Computed values

## BiSbS3 (space group C2)
CHGNet 0.3.0 (machine-learned potential) results
remark: doubtful: it relaxed to a cell whose proportions differ from the given one's by over 8%
volume of the conventional unit cell: 525.4 Å³
number of atoms in the cell: 20